IrO₄Pd in #65, under biaxial strain of +1.5% in the (001) plane by BLYP -> net spin moment 0.0 Bohr magnetons per atom